Calculated properties

Compound, Symmetry, Functional, Bader volume averaged over Sc sites [Å³], Bader volume averaged over Ru sites [Å³], Bader volume averaged over Ga sites [Å³], Bader volume averaged over Al sites [Å³], Bader volume averaged over Ge sites [Å³]
Sc3RuGa2AlGe2, No. 38, r2SCAN, 11.5, 26.0, 16.9, 8.8, 26.5